ordered ZnSe<sub>0.8</sub>S<sub>0.2</sub> (space group R3m), Se<sub>Zn</sub> defect, 3a position with (x, y, z) = (0, 0, 0.6)
functional: r2SCAN with HSE06 band edges
number of unpaired spins in charge state +2: 0.00
number of unpaired spins in charge state +1: 1
number of unpaired spins in charge state 0: 0.00
number of unpaired spins in charge state -2: 0.00

Zn2(SeO3)F2 (space group Pnma)
functional: DFT-r2SCAN
root-mean-square displacement of Zn along one axis at 0 K: 0.042 Å
root-mean-square displacement of Se along one axis at 0 K: 0.037 Å
root-mean-square displacement of O along one axis at 0 K: 0.059 Å
root-mean-square displacement of F along one axis at 0 K: 0.062 Å

Li3AuSe2 (space group Ibam)
functional: DFT-r2SCAN
VB1–VB2 splitting: 0.24 eV

NaCo₂(SO₃)₂(OH)·H₂O (space group P-1, #2)
functional: DFT-HSE06
highest Co on-site moment magnitude within atom-centered spheres: 2.64 μ_B

SrZnZr2N4 (space group Cmcm)
functional: DFT-r2SCAN
C44: 89.7 GPa
C55: 106 GPa
C66: 68.1 GPa

KCu<sub>2</sub>MoCl<sub>8</sub> (space group P-1)
functional: r2SCAN+U+rVV10
energy above the convex hull: 88 meV/atom
density: 3.05 g/cm³

Ba<sub>5</sub>AlMo<sub>2</sub>O<sub>11</sub> (space group Pnma)
functional: DFT-HSE06
theoretical lowest direct bandgap: 1.69 eV

Cu2Al2TeSe3 (space group C2), holes
functional: r2SCAN + SOC
maximum power factor per unit relaxation time (PF/τ) for Seebeck magnitudes ≥ 100 μV/K at 300 K: 9.3 ×10¹⁰ W/(m K² s)

Ba<sub>2</sub>Sn (space group Pnma)
functional: DFT-r2SCAN
V<sub>zz</sub>(Sn): 1.58 ×10²¹ V/m²
η<sub>Q</sub>(Sn): 0.47

Rb6AuBr2Cl3 (space group C2/m)
functional: r2SCAN + SOC
spin-orbit-induced spin splitting in the valence band: 0.00 meV
α (VB spin splitting): 0.00 eV Å
energy separation of the spin-split conduction bands: 0.00 meV
conduction-band spin-splitting constant α: 0.00 eV Å

SrLaSbTe (space group R3m), interstitial H, in the growth that favours it most
functional: r2SCAN+rVV10 with HSE06 band edges
remark: further charges may be stable
E<sub>f</sub>(q = +1, E<sub>F</sub> = E<sub>VBM</sub>): 0.79 eV
E<sub>f</sub>(q = -1, E<sub>F</sub> = E<sub>VBM</sub>): 2.12 eV

Fe4RhPd4 (space group I4/mmm)
functional: DFT-r2SCAN
relative change in magnetic moment per unit volumetric strain, (dM/M)/(dV/V): 0.37
K: 183 GPa